VCdI4 (C2/m), sheet, 1 layer by r²SCAN+D3(BJ) => cleaving energy 0.21 J m-2
HMnCl3 (P-1), sheet, 2 layers by rVV10 (remark: not the ground state) => cleaving energy 0.23 J m-2